Simulation summary

crystal, symmetry, system, functional, remark, electron effective mass [m0], experiment
beta-SiC, -, +2% uniaxial strain along [110], revPBE+D3(BJ), doubtful: the result may have an error that comes from the set-up or the analysis, 0.30, "unstrained SiC (zincblende, F-43m): electron mass 0.31 m_e"
w-BN, P6₃mc, +1.5% shear strain between [11-20] and [0001], GGA-PBEsol, -, 0.41, -